Al2BAs3 (space group P3m1), -1% axial strain in the [0001] direction / r2SCAN / energy relative to the unstrained cell: 1.157 meV/atom / uniaxial stress, positive in tension: -1.859 GPa